First-principles data

| crystal | space group | method | result |
|---|---|---|---|
| MnCu₃ | Pm3̄m | r²SCAN | 450 nm reflectance 61 %; 550 nm reflectance 51 %; 633 nm reflectance 47 %; 650 nm reflectance 49 % |
| monoclinic NbTe2 | C2/m | r2SCAN+rVV10 | first moment of the normalized niobium partial phonon density of states 168 cm⁻¹; first moment of the normalized tellurium partial phonon density of states 121 cm⁻¹ |
| Sc₄Se₃S | Cmmm | r2SCAN+rVV10 | density ρ 4.77 g/cm3; E_hull (compound itself excluded from the hull) 36 meV/atom; cohesive energy (E_coh) 5.41 eV atom⁻¹; density of states at the Fermi level 0.49 per eV per atom |
| MgYPt₄ | F4̄3m | PBEsol | min. optical phonon freq. at Γ (imag. as negative) 24.20 cm⁻¹ |